{"compound": "Ga2CuRhLa", "space_group": "No. 119", "method": "r²SCAN", "field gradient Vzz (La) [×10²¹ V/m²]": -5.39, "field gradient's asymmetry (La)": 0.00, "quadrupole coupling size (La) [MHz]": 26.8, "highest NQR line (La) [MHz]": 5.75, "field gradient Vzz (Cu) [×10²¹ V/m²]": 1.16, "field gradient's asymmetry (Cu)": 0.00}
{"compound": "WTiPbO6", "space_group": "No. 163", "method": "r²SCAN", "field gradient Vzz (Pb) [×10²¹ V/m²]": -7.39, "field gradient's asymmetry (Pb)": 0.00, "field gradient Vzz (Ti) [×10²¹ V/m²]": -0.63, "field gradient's asymmetry (Ti)": 0.00, "quadrupole coupling size (Ti) [MHz]": 3.79, "highest NQR line (Ti) [MHz]": 0.813}
{"compound": "Sc3Ni11Si4", "space_group": "P63/mmc", "method": "r²SCAN", "field gradient Vzz (Sc) [×10²¹ V/m²]": -0.73, "field gradient's asymmetry (Sc)": 0.91, "quadrupole coupling size (Sc) [MHz]": 3.88, "highest NQR line (Sc) [MHz]": 0.757}
{"compound": "AlPSe", "space_group": "No. 12", "method": "r²SCAN+rVV10", "field gradient Vzz (Al) [×10²¹ V/m²]": -2.80, "field gradient's asymmetry (Al)": 0.20, "quadrupole coupling size (Al) [MHz]": 9.94, "highest NQR line (Al) [MHz]": 2.96, "field gradient Vzz (P) [×10²¹ V/m²]": -10.7, "field gradient's asymmetry (P)": 0.68}
{"compound": "C14H20CoN8O8", "space_group": "P-1", "method": "r²SCAN+rVV10", "field gradient Vzz (Co) [×10²¹ V/m²]": 10.8, "field gradient's asymmetry (Co)": 0.11, "quadrupole coupling size (Co) [MHz]": 109, "highest NQR line (Co) [MHz]": 23.4}
{"compound": "scacchite (MnCl2)", "space_group": "No. 166", "method": "r²SCAN+U+rVV10", "field gradient Vzz (Mn) [×10²¹ V/m²]": 0.84, "field gradient's asymmetry (Mn)": 0.00, "quadrupole coupling size (Mn) [MHz]": 6.68, "highest NQR line (Mn) [MHz]": 2.00, "field gradient Vzz (Cl) [×10²¹ V/m²]": -2.33, "field gradient's asymmetry (Cl)": 0.00}
{"compound": "Ga3ZnIr2Ca2", "space_group": "No. 8", "method": "r²SCAN", "field gradient Vzz (Zn) [×10²¹ V/m²]": 6.98, "field gradient's asymmetry (Zn)": 0.24, "quadrupole coupling size (Zn) [MHz]": 20.6, "highest NQR line (Zn) [MHz]": 6.11}
{"compound": "FeNb2Si3", "space_group": "No. 194", "method": "r²SCAN", "field gradient Vzz (Nb) [×10²¹ V/m²]": -3.94, "field gradient's asymmetry (Nb)": 0.00, "quadrupole coupling size (Nb) [MHz]": 30.5, "highest NQR line (Nb) [MHz]": 5.08, "field gradient Vzz (Fe) [×10²¹ V/m²]": -4.20, "field gradient's asymmetry (Fe)": 0.00}
{"compound": "Pb2Mg2Rb3Cs", "space_group": "No. 6", "method": "r²SCAN", "field gradient Vzz (Cs) [×10²¹ V/m²]": -4.53, "field gradient's asymmetry (Cs)": 0.11, "quadrupole coupling size (Cs) [MHz]": 0.375, "highest NQR line (Cs) [MHz]": 0.080, "field gradient Vzz (Mg) [×10²¹ V/m²]": -3.69, "field gradient's asymmetry (Mg)": 0.13}
{"compound": "Bi2AlY5", "space_group": "No. 55", "method": "r²SCAN+rVV10", "field gradient Vzz (Al) [×10²¹ V/m²]": 3.47, "field gradient's asymmetry (Al)": 0.53, "quadrupole coupling size (Al) [MHz]": 12.3, "highest NQR line (Al) [MHz]": 3.51, "field gradient Vzz (Bi) [×10²¹ V/m²]": 6.49, "field gradient's asymmetry (Bi)": 0.27}
{"compound": "MoTi2Ge2", "space_group": "No. 127", "method": "r²SCAN", "field gradient Vzz (Ti) [×10²¹ V/m²]": -1.68, "field gradient's asymmetry (Ti)": 0.84, "quadrupole coupling size (Ti) [MHz]": 10.0, "highest NQR line (Ti) [MHz]": 1.98, "field gradient Vzz (Mo) [×10²¹ V/m²]": 1.33, "field gradient's asymmetry (Mo)": 0.00}
{"compound": "TlLiGeF6", "space_group": "No. 149", "method": "r²SCAN", "field gradient Vzz (Li) [×10²¹ V/m²]": 0.01, "field gradient's asymmetry (Li)": 0.00, "quadrupole coupling size (Li) [MHz]": 0.0099, "highest NQR line (Li) [MHz]": 0.0049, "field gradient Vzz (Tl) [×10²¹ V/m²]": -8.97, "field gradient's asymmetry (Tl)": 0.00}